Task: estimate the r2SCAN result for LiSc4Al3 [No. 229] (spin-orbit: if heavy).
Answer: logarithmic moment ω_log of the Eliashberg spectral function at the r2SCAN level, after any spin-orbit correction 22.1 meV and λ × mean-squared phonon energy from r2SCAN (SOC correction included, if any) 176 meV²